Computed values

compound & symmetry & functional & result & measured \\
\hline
Ta5Ga2Si & I4/mcm & r2SCAN & elastic shear modulus 99 GPa; modulus of elasticity 255 GPa & - \\
Y4Ga2O & P21/m & r2SCAN & elastic shear modulus 30.9 GPa; modulus of elasticity 79.5 GPa; Poisson's coefficient ν 0.29; density 4.97 g cm⁻³; inverse volume compressibility 61.4 GPa; universal anisotropy index A^U 2.2 & - \\
ScZrZn$_{17}$ & R3m, No. 160 & r2SCAN & elastic shear modulus 65.8 GPa; modulus of elasticity 163 GPa; Poisson's coefficient ν 0.24; density 7.38 g cm⁻³; inverse volume compressibility 105 GPa; universal anisotropy index A^U 0.02 & - \\
PdAsS & P2$_{1}$3, No. 198 & r2SCAN & elastic shear modulus 42 GPa; modulus of elasticity 111 GPa & - \\
V$_{4}$GaAsN$_{2}$ & P-6m2, No. 187 & r2SCAN & elastic shear modulus 96.7 GPa; modulus of elasticity 240 GPa; Poisson's coefficient ν 0.24; density 6.60 g cm⁻³; inverse volume compressibility 153 GPa; universal anisotropy index A^U 0.13 & - \\
Ga(OH)2Cl & Cc & r2SCAN & elastic shear modulus 20 GPa; modulus of elasticity 53 GPa & - \\
HfZnAs$_{2}$ & I-42d, No. 122 & r2SCAN+rVV10 & elastic shear modulus 15 GPa; modulus of elasticity 43 GPa & - \\
CoPd2 & P4/nmm & r2SCAN & elastic shear modulus 60 GPa; modulus of elasticity 164 GPa & - \\
C$_{17}$H$_{18}$O$_{3}$ & P-1, No. 2 & r2SCAN+rVV10 & elastic shear modulus 5.7 GPa; modulus of elasticity 15.1 GPa; Poisson's coefficient ν 0.32; density 1.37 g cm⁻³; inverse volume compressibility 13.2 GPa; universal anisotropy index A^U 1.5 & - \\
YMgAg$_{4}$ & C2/m, No. 12 & r2SCAN & elastic shear modulus 26.8 GPa; modulus of elasticity 72.3 GPa; Poisson's coefficient ν 0.35; density 7.67 g cm⁻³; inverse volume compressibility 77.6 GPa; universal anisotropy index A^U 2.2 & - \\
Ta$_{3}$Ni$_{2}$Pt$_{3}$ & Immm, No. 71 & r2SCAN & elastic shear modulus 92.4 GPa; modulus of elasticity 248 GPa; Poisson's coefficient ν 0.34; density 17.5 g cm⁻³; inverse volume compressibility 255 GPa; universal anisotropy index A^U 0.96 & - \\
CuGeSiP$_{3}$ & Cm, No. 8 & r2SCAN & elastic shear modulus 60.5 GPa; modulus of elasticity 150 GPa; Poisson's coefficient ν 0.24; density 3.85 g cm⁻³; inverse volume compressibility 97.7 GPa; universal anisotropy index A^U 0.52 & - \\
AgCu$_{2}$PSe$_{4}$ & I-42m, No. 121 & r2SCAN & elastic shear modulus 20 GPa; modulus of elasticity 54 GPa & - \\
LaNiCu & P-6m2 & r2SCAN & elastic shear modulus 14.6 GPa; modulus of elasticity 41.4 GPa; Poisson's coefficient ν 0.42; density 7.29 g cm⁻³; inverse volume compressibility 79.8 GPa; universal anisotropy index A^U 1.3 & - \\
GdGa & Cmcm, No. 63 & r2SCAN & elastic shear modulus 40 GPa; modulus of elasticity 100 GPa & - \\
LaRuC2 & Cmcm & r2SCAN & elastic shear modulus 81.1 GPa; modulus of elasticity 208 GPa; Poisson's coefficient ν 0.28; density 7.64 g cm⁻³; inverse volume compressibility 155 GPa; universal anisotropy index A^U 0.98 & - \\
Li2Mn3GaO8 & C2/m & r2SCAN+U & elastic shear modulus 74.4 GPa; modulus of elasticity 189 GPa; Poisson's coefficient ν 0.27; density 4.47 g cm⁻³; inverse volume compressibility 136 GPa; universal anisotropy index A^U 0.55 & - \\
YNiCuGe2 & I-4m2 & r2SCAN & elastic shear modulus 57.5 GPa; modulus of elasticity 149 GPa; Poisson's coefficient ν 0.30; density 7.28 g cm⁻³; inverse volume compressibility 121 GPa; universal anisotropy index A^U 0.19 & - \\
La2Ni4AgP3 & P-4m2 & r2SCAN & elastic shear modulus 42.5 GPa; modulus of elasticity 115 GPa; Poisson's coefficient ν 0.36; density 7.39 g cm⁻³; inverse volume compressibility 136 GPa; universal anisotropy index A^U 0.06 & - \\
Zr$_{5}$Al$_{3}$P & P6$_{3}$/mcm, No. 193 & r2SCAN & elastic shear modulus 65.1 GPa; modulus of elasticity 163 GPa; Poisson's coefficient ν 0.25; density 5.26 g cm⁻³; inverse volume compressibility 106 GPa; universal anisotropy index A^U 0.35 & - \\
SrRuIn$_{4}$ & Pmma, No. 51 & r2SCAN & elastic shear modulus 28.6 GPa; modulus of elasticity 74.1 GPa; Poisson's coefficient ν 0.30; density 7.36 g cm⁻³; inverse volume compressibility 60.4 GPa; universal anisotropy index A^U 0.82 & - \\
CaCuIn$_{3}$ & Pnma, No. 62 & r2SCAN & elastic shear modulus 32 GPa; modulus of elasticity 81 GPa & - \\
Al$_{4}$SbAs$_{3}$ & P-43m, No. 215 & r2SCAN+rVV10 & elastic shear modulus 40.7 GPa; modulus of elasticity 102 GPa; Poisson's coefficient ν 0.26; density 3.89 g cm⁻³; inverse volume compressibility 71.0 GPa; universal anisotropy index A^U 0.50 & - \\
NiRh$_{4}$Ga$_{3}$ & Pmmm, No. 47 & r2SCAN & elastic shear modulus 87.7 GPa; modulus of elasticity 232 GPa; Poisson's coefficient ν 0.32; density 10.7 g cm⁻³; inverse volume compressibility 216 GPa; universal anisotropy index A^U 0.40 & - \\
ZnSc2GeS6 & P21/c & r2SCAN & elastic shear modulus 20 GPa; modulus of elasticity 51 GPa & - \\
ScCoGa$_{4}$ & Cmcm, No. 63 & r2SCAN & elastic shear modulus 47.3 GPa; modulus of elasticity 124 GPa; Poisson's coefficient ν 0.31; density 6.76 g cm⁻³; inverse volume compressibility 106 GPa; universal anisotropy index A^U 0.55 & - \\
Ti$_{2}$VO$_{6}$ & P2$_{1}$, No. 4 & r2SCAN+U & elastic shear modulus 107 GPa; modulus of elasticity 272 GPa & - \\
Cs$_{2}$ZrGe$_{3}$O$_{9}$ & P6$_{3}$/m, No. 176 & r2SCAN & elastic shear modulus 40 GPa; modulus of elasticity 98 GPa & - \\
W$_{2}$BeB & Amm2, No. 38 & r2SCAN & elastic shear modulus 219 GPa; modulus of elasticity 533 GPa & - \\
C$_{32}$H$_{20}$Cl$_{4}$Cu$_{2}$N$_{2}$O$_{8}$ & C2/m, No. 12 & r2SCAN+rVV10 & elastic shear modulus 5.2 GPa; modulus of elasticity 13.6 GPa; Poisson's coefficient ν 0.32; density 1.72 g cm⁻³; inverse volume compressibility 11.4 GPa; universal anisotropy index A^U 10 & - \\
CoGaGe$_{2}$ & Cmcm, No. 63 & r2SCAN & elastic shear modulus 55.7 GPa; modulus of elasticity 144 GPa; Poisson's coefficient ν 0.30; density 7.65 g cm⁻³; inverse volume compressibility 117 GPa; universal anisotropy index A^U 0.35 & - \\
Cs$_{2}$SnTe$_{4}$ & Pnma, No. 62 & r2SCAN+rVV10 & elastic shear modulus 10.1 GPa; modulus of elasticity 25.1 GPa; Poisson's coefficient ν 0.25; density 5.11 g cm⁻³; inverse volume compressibility 16.3 GPa; universal anisotropy index A^U 0.29 & Cs2SnTe4 (orthorhombic): density = 5.04 g/cm³ (single crystal, calculated from lattice parameters, X-ray) \\